Simulation summary

Eu2Zn7Al (space group P-4m2) was studied in HSE06 hybrid DFT, where its unit-cell volume (Z = 1) equals 204.8 Å³ and its volume per atom equals 20.48 Å³.
KRb2F3 (space group I4/mmm) was studied in DFT-LDA (remark: doubtful: it relaxed to a cell whose proportions differ from the given one's by over 8%), where its unit-cell volume (Z = 2) equals 310.1 Å³.
SrAlF5 (space group P212121) was studied in r2SCAN meta-GGA, where its volume of the conventional unit cell equals 342.7 Å³ and its number of atoms in the cell equals 28.
TiPdNiGa (space group F-43m) was studied in r2SCAN meta-GGA, where its unit-cell volume equals 220.7 Å³ and its number of formula units Z equals 4.
Li2S (lithium sulphide) (space group P42/mnm) was studied in r²SCAN+rVV10, where its volume of the unit cell (6 atoms) equals 107.7 Å³ and its volume per atom equals 17.95 Å³.
Within HSE06 hybrid DFT, Cd4Pb2Se3STe2 (space group C2) is found to have a unit-cell volume (24 atoms) of 811.1 Å³.
Within DFT (PBEsol), BaPbRuGe2 (space group I4mm) is found to have a unit-cell volume (Z = 2) of 232.3 Å³.
Within DFT (PBE), YAl3N4 (space group R-3m) is found to have a cell volume (hexagonal axes, 48 atoms) of 479.1 Å³.
CrIr (space group P-6m2) was studied in TM, where its volume of the unit cell (Z = 1) equals 25.52 Å³.
HfTiVN3 (space group Imm2) was studied in PET-OMat-S (machine-learned potential), where its cell volume equals 122.5 Å³ and its number of atoms in the cell equals 12.
Within DFT-LDA, Mg3Y2Cu2 (space group Cmmm) is found to have a cell volume V (14 atoms) of 293.1 Å³.
Within r2SCAN meta-GGA, BaCoIn4 (space group Pmma) is found to have a cell volume V (12 atoms) of 303.2 Å³.
Within MS0, LuCuCd (space group P63/mmc) is found to have a cell volume V of 116.4 Å³ and a number of atoms in the cell of 6.
Within DFT (PBEsol), BaSrZr2O6 (space group P4/mmm) is found to have a unit cell volume of 143.1 Å³, a number of atoms in the cell of 10 and a volume per atom of 14.31 Å³.
Within DFT (PBEsol), Mo4C3 (space group I4/mmm) is found to have a unit cell volume (Z = 2) of 155.8 Å³ and a volume per atom of 11.13 Å³.
Within DFT (PBE), CdZn2S3 (space group P3m1) is found to have a unit cell volume (Z = 1) of 132.6 Å³.